* Cs₁₆BrF₁₅ (Fm3̄m, No. 225): r2SCAN unit-cell volume (Z = 4) 3249 Å³
* CoPtSi₄ (R3̄m, No. 166): MACE-MPA-0 (machine-learned potential) unit-cell volume (hexagonal axes) 263.1 Å³, number of formula units Z 3
* MoCu₃ (P6₃/mmc, No. 194): HSE06 unit-cell volume 102.5 Å³, number of formula units Z 2
* ZrReS4 (P-6m2): PBE+D3(BJ) unit-cell volume 116.1 Å³, number of formula units Z 1
* Zr2SiN4 (Fd-3m): PBEsol unit-cell volume 654.8 Å³, number of atoms in the cell 56, volume per atom 11.69 Å³
* ScOsP (P6̄2m, No. 189): r2SCAN unit-cell volume 134.5 Å³, number of atoms in the cell 9
* C₆H₃Cl₃ (C2/c, No. 15): PET-OMat-S+D3(BJ) (machine-learned potential) unit-cell volume (Z = 4) 697.0 Å³
* Na₂CuFe₃O₈ (P2, No. 3): r2SCAN unit-cell volume (14 atoms) 164.9 Å³
* trigonal Cs₃Sb₂Br₉ (P3̄m1, No. 164): PET-OMat-S (machine-learned potential) unit-cell volume 574.9 Å³, number of atoms in the cell 14
* NiPd₁₂Zn₃ (P4/mmm, No. 123): r2SCAN unit-cell volume 230.1 Å³, number of formula units Z 1
* α-PbO2-type SnO₂ (Pbcn, No. 60): r2SCAN unit-cell volume 142.4 Å³, number of atoms in the cell 12
* B2S2Te9 (C2): r2SCAN+D4 unit-cell volume 765.0 Å³, number of atoms in the cell 26
* Tl₂TmInBr₆ (R3, No. 146): r2SCAN+rVV10 unit-cell volume (hexagonal axes) 1043 Å³, number of formula units Z 3
* Ge2Si (P3m1): PBEsol unit-cell volume (Z = 2) 131.6 Å³
* BiSb₃Se₆ (Pmn2₁, No. 31): HSE06+D3(BJ) unit-cell volume (20 atoms) 516.2 Å³
* MgAg₂SiS₄ (I4̄, No. 82): AM05 unit-cell volume 339.8 Å³, number of atoms in the cell 16, volume per atom 21.24 Å³